DFT results

1. Ba-Ca-Rh-In compound BaCaRh4In2 (P2/m): SevenNet-l3i5 (machine-learned potential) unit cell volume (8 atoms) 192.8 Å³
2. Ba-Mg-Ag-Bi compound Ba2MgAg3Bi4 (P-4m2): r2SCAN+rVV10 unit cell volume (Z = 1) 293.6 Å³
3. LuAlO3 (P63/mmc): DFT-PBE volume of the unit cell (Z = 2) 114.1 Å³, volume per atom 11.41 Å³
4. lanthanum gold oxide (La15AuO24) (I4/m): HSEsol unit cell volume (80 atoms) 1322 Å³
5. Cr2NiCAs (Amm2): DFT-PBE unit cell volume (Z = 4) 225.4 Å³, volume per atom 11.27 Å³
6. Sr-Al-Bi compound Sr6Al2Bi (Immm): DFT-r2SCAN volume of the conventional unit cell (36 atoms) 1431 Å³
7. PbAlGeH (P3m1): DFT-PBE cell volume V (4 atoms) 77.92 Å³, volume per atom 19.48 Å³
8. CuAu-ordered CuGaS2: SevenNet-0 (machine-learned potential) conventional cell volume (4 atoms) 76.39 Å³
9. antifluorite Mg2Sn (Fm-3m): DFT (LDA) unit cell volume 294.4 Å³, number of atoms in the cell 12
10. MnIr2Zn (Fm-3m): DFT-r2SCAN volume of the conventional unit cell (16 atoms) 217.3 Å³, volume per atom 13.58 Å³
11. B2NP (P-4m2): WC cell volume (Z = 1) 34.55 Å³, volume per atom 8.637 Å³
12. hafnium sulfide (HfS2) (R-3m): DFT (LDA) unit cell volume (hexagonal axes) 193.5 Å³, number of atoms in the cell 9